* NaSrYWO6 (No. 216): r²SCAN volume of the conventional unit cell (40 atoms) 558.0 Å³
* Zr4In2N (No. 141): r²SCAN volume of the conventional unit cell 547.4 Å³, number of formula units Z 4
* AgPtTe4 (No. 10): r²SCAN volume of the conventional unit cell 160.2 Å³, number of formula units Z 1
* Sn2Pb6Se5S3 (No. 6): PET-OMat-S (machine-learned potential) volume of the conventional unit cell (16 atoms) 456.4 Å³
* PdRu3 (No. 221): MACE-MPA-0 (machine-learned potential) volume of the conventional unit cell 56.75 Å³, number of formula units Z 1
* WCo3Al2 (No. 123): HSE volume of the conventional unit cell 69.29 Å³, number of atoms in the cell 6
* Cu4AlP2 (P3m1): r²SCAN+rVV10 volume of the conventional unit cell (21 atoms) 310.8 Å³
* ThPt3 (Pm-3m): GGA-PBEsol volume of the conventional unit cell (4 atoms) 73.06 Å³